First-principles data

formula & symmetry & system & theory & result & expt. \\
\hline
Pd3Ir & Pm-3m & fixed IrRh3 cell & PBEsol & VRH shear modulus G 116.7 GPa; Young's modulus E in the Hill approximation 312.2 GPa; elastic modulus C11 415.1 GPa; elastic modulus C12 271.2 GPa; elastic modulus C44 161.5 GPa; VRH Poisson's ratio 0.337 & - \\
ordered Ba0.75Ca0.25Si2 & R32 & - & PBEsol & VRH shear modulus G 33.46 GPa; Young's modulus E in the Hill approximation 84.55 GPa; ω_max(Γ) of the simulation cell 411.0 cm⁻¹; mixing energy relative to BaSi2 and CaSi2 in the P4332 structure 2.335 meV per atom; VRH Poisson's ratio 0.263; polycrystalline longitudinal sound velocity 5.134 km/s & - \\
Cd4STe3 & C2/m & - & PET-OMat-S (machine-learned potential) & VRH shear modulus G 20.78 GPa; Young's modulus E in the Hill approximation 54.04 GPa; VRH Poisson's ratio 0.300; polycrystalline longitudinal sound velocity 3.308 km/s; shear sound speed (polycrystalline) 1.768 km/s; ΘD (elastic) 196.0 K & - \\
PtSnS2Se2 & C2/m & - & rVV10 & VRH shear modulus G 21.17 GPa; Young's modulus E in the Hill approximation 53.49 GPa; VRH Poisson's ratio 0.263 & - \\
In3PAsN & Imm2 & - & PBEsol & VRH shear modulus G 30.45 GPa; Young's modulus E in the Hill approximation 80.67 GPa; VRH Poisson's ratio 0.325; HV (empirical estimate) 4.597 GPa; polycrystalline longitudinal sound velocity 4.526 km/s; shear sound speed (polycrystalline) 2.305 km/s & - \\
NaGaGe & P63/mmc & - & SevenNet-l3i5 (machine-learned potential) & VRH shear modulus G 12.14 GPa; Young's modulus E in the Hill approximation 32.21 GPa; elastic modulus C11 79.97 GPa; elastic modulus C12 36.54 GPa; elastic modulus C13 13.68 GPa; elastic modulus C33 31.64 GPa & - \\
ferroelectric lithium tantalate & R3c & - & PBEsol & VRH shear modulus G 91.41 GPa; Young's modulus E in the Hill approximation 222.3 GPa; elastic modulus C11 234.8 GPa; elastic modulus C12 50.45 GPa; elastic modulus C13 85.26 GPa; elastic modulus C33 275.0 GPa & shear modulus = 92.02 GPa (trigonal, 298 K, Hill average of single-crystal elastic constants), Young's modulus = 200 GPa (approximate value), C11 = 229.8 GPa (single crystal, 298 K, constant field), C12 = 47 GPa (single crystal, 298 K), C13 = 80 GPa (single crystal, 298 K, constant field), C33 = 271 GPa (single crystal, 298 K, constant electric field) \\
Hf5Al4 & P63/mcm & - & MACE-MPA-0 (machine-learned potential) & VRH shear modulus G 61.20 GPa; Young's modulus E in the Hill approximation 155.8 GPa; elastic modulus C11 200.1 GPa; elastic modulus C12 79.24 GPa; elastic modulus C13 59.55 GPa; elastic modulus C33 230.2 GPa & - \\
Pt2LaMgP2 & P-3m1 & - & PET-OMat-S (machine-learned potential) & VRH shear modulus G 23.87 GPa; Young's modulus E in the Hill approximation 66.58 GPa; elastic modulus C11 201.5 GPa; elastic modulus C12 125.4 GPa; elastic modulus C13 71.00 GPa; elastic modulus C33 102.8 GPa & - \\
In5AlSb3As3 & P3m1 & - & r2SCAN & VRH shear modulus G 25.91 GPa; Young's modulus E in the Hill approximation 66.55 GPa; elastic modulus C11 90.26 GPa; elastic modulus C12 35.16 GPa; elastic modulus C13 28.34 GPa; elastic modulus C33 98.67 GPa & - \\
chalcopyrite zinc germanium arsenide & - & - & MACE-MPA-0 (machine-learned potential) & VRH shear modulus G 27.37 GPa; Young's modulus E in the Hill approximation 71.77 GPa; elastic modulus C11 88.96 GPa; elastic modulus C12 52.32 GPa; elastic modulus C13 51.23 GPa; elastic modulus C33 83.14 GPa & - \\
Zn2Ag2Ca & I4/mmm & - & PET-MAD-S 1.6 (machine-learned potential) & VRH shear modulus G 13.58 GPa; Young's modulus E in the Hill approximation 37.69 GPa; elastic modulus C11 66.26 GPa; elastic modulus C12 41.77 GPa; elastic modulus C13 58.44 GPa; elastic modulus C33 80.16 GPa & - \\
Zn3Hg3SSe5 & P3m1 & fixed Hg3Cd3SSe5 cell & PBEsol & VRH shear modulus G 19.36 GPa; Young's modulus E in the Hill approximation 48.48 GPa; elastic modulus C11 56.92 GPa; elastic modulus C12 21.16 GPa; elastic modulus C13 16.07 GPa; elastic modulus C33 74.16 GPa & - \\
Mo2VHfN4 & P3m1 & - & PET-MAD-S 1.6 (machine-learned potential) & VRH shear modulus G 173.1 GPa; Young's modulus E in the Hill approximation 433.8 GPa; elastic modulus C11 442.7 GPa; elastic modulus C12 160.0 GPa; elastic modulus C13 221.5 GPa; elastic modulus C33 592.4 GPa & - \\
Fe9Al3O2 & P-3m1 & - & PET-OMat-S (machine-learned potential) & VRH shear modulus G 20.09 GPa; Young's modulus E in the Hill approximation 54.43 GPa; elastic modulus C11 94.24 GPa; elastic modulus C12 51.35 GPa; elastic modulus C13 43.43 GPa; elastic modulus C33 96.64 GPa & - \\
Mg2GeO4 (magnesium orthogermanate) & I-42d & - & rigid-ion Morse (force field) & VRH shear modulus G 31.61 GPa; Young's modulus E in the Hill approximation 86.08 GPa; elastic modulus C11 118.2 GPa; elastic modulus C12 80.81 GPa; elastic modulus C13 110.4 GPa; elastic modulus C33 160.8 GPa & Mg2GeO4 (spinel, Fd-3m): shear modulus = 110 GPa (single crystal, 298 K) \\